Simulation summary

r2SCAN meta-GGA gives the zinc hafnium oxide Zn2HfO4 (#12) (temperature: 600 K) a median free path (heat carriers) of 29 nm, a median speed (heat carriers) of 2.7 km/s and a median lifetime (heat carriers) of 10 ps.
r2SCAN+rVV10 gives C2H6Te2 (#15) an electrons per atom (filled shells, Te 5p) of 4.0 and a band centre from the valence band top (filled shells, Te 5p) of -2.10 eV.